Compound  Symmetry  Theory  Unit-cell volume (hexagonal axes, Z = 3) [Å³]
rhombohedral Ba₂Pt₆GaGe  R3̄m  r2SCAN  655.5